DFT-r2SCAN gives hexagonal Nb2Fe3Co in P63/mmc a net magnetic moment of 8.88 μB per formula unit.
PBEsol+SOC predicts that tetragonal Ca2CrO4 in I4/mmm (remark: another spin order may be lower) has a net magnetic moment of 1.87 μB per formula unit.
DFT (LDA) gives inverse Heusler Mn2RuSi in F-43m (remark: doubtful; other calculations of this phase find no net moment) a net magnetic moment of 2.02 μB per formula unit.
DFT-r2SCAN gives monoclinic MnNi2 in C2/m a net magnetic moment of 2.9 μB per formula unit.